Simulation summary

| Crystal | Space group | Case | Method | Result |
|---|---|---|---|---|
| Eu₆NpO₁₂ | R-3 | Mössbauer signal from 151Eu nuclei | r2SCAN meta-GGA | Eu Mössbauer shift δ (w.r.t. EuF₃) 1.0 mm/s |
| EuTc(PO4)2 | C2/m | 151Eu Mössbauer spectrum | r2SCAN meta-GGA | Eu Mössbauer shift δ (w.r.t. EuF₃) -10.0 mm/s; europium nuclear quadrupole coupling e²Qq -21.30 mm/s; principal EFG component Vzz at the Eu site -16.9 ×10²¹ V/m²; ηQ(Eu) 0.68 |